DFT results

MgAl₂O₄ spinel [Fd3̄m] was studied in BLYP, where its longitudinal acoustic velocity (v_L) equals 9.50 km/s, its transverse sound velocity v_t equals 5.40 km/s and its T_D equals 820 K. Measurements on it find a longitudinal speed of sound of 9.714 km/s (spinel, single crystal, 298 K, Hill average from single-crystal elastic constants, ultrasonic pulse), a transverse speed of sound of 5.65 km/s (spinel) and a Debye temperature of 884 K (spinel, from elastic constants).

B19 WIr (biaxial ε_∥ = -2.25%, (010) plane) was studied in HSE12+SOC, where its lowest ω_opt(Γ) (< 0 if imaginary) equals 85.36 cm⁻¹.

A native Al interstitial (Alᵢ) in GaAl₂N₃ [Cc] (growth conditions giving the lowest defect formation energy) was studied in r2SCAN with HSE06 band edges, where its formation energy at the VBM for charge state +3 equals -1.18 eV, its formation energy at the VBM for charge state +2 equals 2.44 eV, its formation energy at the VBM for charge state +1 equals 5.76 eV, its formation energy at the VBM for charge state 0 equals 9.92 eV and its formation energy at the VBM for charge state -1 equals 14.59 eV.

Within r2SCAN, BaPdCu2Ga4 [R-3m] is found to have an imaginary dielectric function ε_2 (interband only) at 0.5 eV of 49, an imaginary dielectric function ε_2 (interband only) at 0.75 eV of 38, an imaginary dielectric function ε_2 (interband only) at 1 eV of 31, an imaginary dielectric function ε_2 (interband only) at 1.25 eV of 17, an imaginary dielectric function ε_2 (interband only) at 1.5 eV of 12 and an imaginary dielectric function ε_2 (interband only) at 2 eV of 15.